Calculated properties

rhombohedral Zr3Al4C6 (space group R-3m)
functional: r²SCAN
reflection dip wavelength λ_dip: 560 nm
dip reflectivity R_dip: 26 %

1T-MnSe2, (0001) plane strained biaxially by +2.25%
functional: r²SCAN+rVV10+SOC
computed energy band gap: 0.00 eV